First-principles data

[r2SCAN+rVV10] GaSn4Se6 (space group Cc): E_above_hull = 109 meV/atom, cohesive energy = 3.43 eV atom⁻¹, N(EF) = 0.14 per eV per atom, γ_band = 3.5 mJ/(mol K²), volumetric mass density = 5.21 g cm⁻³, formation energy with SOC = -0.409 eV atom⁻¹
[r²SCAN] Ir2Zn5Ga (space group Immm): E_above_hull = 75 meV/atom, cohesive energy = 3.30 eV atom⁻¹, N(EF) = 0.27 per eV per atom, γ_band = 5.12 mJ/(mol K²), volumetric mass density = 10.41 g cm⁻³, formation energy with SOC = -0.230 eV atom⁻¹
[r²SCAN] YPt2In7 (space group I4/mmm): E_above_hull = 0.0 meV/atom, cohesive energy = 3.81 eV atom⁻¹, N(EF) = 0.30 per eV per atom, γ_band = 7.0 mJ/(mol K²), volumetric mass density = 9.32 g cm⁻³, formation energy with SOC = -0.579 eV atom⁻¹
[r²SCAN] La6Mg3Zn (space group P21/m): E_above_hull = 34 meV/atom, cohesive energy = 3.14 eV atom⁻¹, N(EF) = 1.00 per eV per atom, γ_band = 23.6 mJ/(mol K²), volumetric mass density = 5.15 g cm⁻³